Formula  Space group  Theory  Energy above the convex hull [meV per atom]  Crystal binding energy relative to isolated atoms [eV atom⁻¹]  ρ [g/cc]
C12H16OSe2  P-1  r2SCAN+rVV10  160  4.55  1.91
NaCa2LaO4  P2/m  r2SCAN  51  5.57  4.32